Simulation summary

formula, symmetry, theory, result
Ga4BAs4Sb, R3m, DFT-PBEsol, volume of the conventional unit cell (hexagonal axes) 657.9 Å³; number of atoms in the cell 30; volume per atom 21.93 Å³
Cu4ZrSe4, I-42m, DFT (r2SCAN), volume of the conventional unit cell (18 atoms) 374.9 Å³
HfWN2, P-6m2, DFT (LDA), volume of the conventional unit cell 42.27 Å³; number of formula units Z 1
CsRbSr2As2, P4mm, PBEsol+D3, volume of the conventional unit cell 230.0 Å³; number of formula units Z 1
violarite (FeNi2S4), -, MACE-MPA-0 (machine-learned potential), volume of the conventional unit cell 823.3 Å³; number of formula units Z 8; volume per atom 14.70 Å³
orthorhombic perovskite praseodymium gallate, -, hybrid DFT (HSE06), volume of the conventional unit cell (Z = 4) 233.6 Å³
Cs2In4O7, P-31m, DFT (r2SCAN), volume of the conventional unit cell (13 atoms) 212.3 Å³
HfZrNi3, Cmc21, r²SCAN+rVV10, volume of the conventional unit cell (Z = 4) 297.0 Å³
Mg2Hg2SSe3, R3m, hybrid DFT (HSE06), volume of the conventional unit cell (hexagonal axes) 647.5 Å³; number of atoms in the cell 24
CrRe2O8, C2/m, r²SCAN+U+rVV10, volume of the conventional unit cell 294.4 Å³; number of atoms in the cell 22
Cu4Al3, C2/m, PET-OMat-S (machine-learned potential), volume of the conventional unit cell 184.4 Å³; number of formula units Z 2
Sc2Sn2O7, Fd-3m, DFT (r2SCAN), volume of the conventional unit cell (88 atoms) 1040 Å³
Na2Ca3AuSb3, Amm2, hybrid DFT (HSE06), volume of the conventional unit cell 490.7 Å³; number of atoms in the cell 18; volume per atom 27.26 Å³
FeCo5, P-3m1, DFT (r2SCAN), volume of the conventional unit cell 66.66 Å³; number of formula units Z 1
CaSrTa2O6, P4/mmm, MACE-MPA-0 (machine-learned potential), volume of the conventional unit cell 131.9 Å³; number of atoms in the cell 10
Al4PSbAs2, I-4, MACE-MPA-0 (machine-learned potential), volume of the conventional unit cell 383.0 Å³; number of formula units Z 2; volume per atom 23.94 Å³
TaVO5, I4mm, SevenNet-0 (machine-learned potential), volume of the conventional unit cell 246.7 Å³; number of formula units Z 2
Pb2NbO2(SeO3)2Cl, P21, PBE0, volume of the conventional unit cell 482.2 Å³; number of atoms in the cell 28; volume per atom 17.22 Å³
CoNi5Al2, I4/mmm, PET-OMat-S (machine-learned potential), volume of the conventional unit cell 180.2 Å³; number of atoms in the cell 16
Ca2Zn3CdGa2Al2, C2, DFT-PBEsol, volume of the conventional unit cell 387.4 Å³; number of formula units Z 2
spinel cadmium chromite, -, DFT-PBEsol, volume of the conventional unit cell 630.1 Å³; number of formula units Z 8; volume per atom 11.25 Å³
Zn2Al5, C2/m, DFT (r2SCAN), volume of the conventional unit cell 218.6 Å³; number of formula units Z 2
RhCo3, Pm-3m, DFT-PBEsol, volume of the conventional unit cell 45.41 Å³; number of formula units Z 1
Bi2As2Se3Te3, Cm, PET-OMat-S+D3(BJ) (machine-learned potential), volume of the conventional unit cell 555.2 Å³; number of atoms in the cell 20
Na2Hg2Se3, C2/c, DFT (r2SCAN), volume of the conventional unit cell (Z = 8) 1516 Å³
cubic SrTiO3, Pm-3m, DFT-PBE, volume of the conventional unit cell 61.27 Å³; number of atoms in the cell 5; volume per atom 12.25 Å³
TlAgCd2Se4, I-4, DFT (r2SCAN), volume of the conventional unit cell (16 atoms) 464.8 Å³; volume per atom 29.05 Å³
lithium orthotantalate, Pm, PET-OMat-S (machine-learned potential), volume of the conventional unit cell 98.96 Å³; number of formula units Z 1
AgGaSiO5, P1, DFT (r2SCAN), volume of the conventional unit cell 1105 Å³; number of formula units Z 10
RhTa3S6, P6322, r²SCAN+rVV10, volume of the conventional unit cell 341.6 Å³; number of formula units Z 2; volume per atom 17.08 Å³
potassium chloride, -, DFT (LDA), volume of the conventional unit cell (Z = 4) 226.1 Å³; volume per atom 28.27 Å³
Ga5C4, P-1, DFT (r2SCAN), volume of the conventional unit cell (Z = 8) 1115 Å³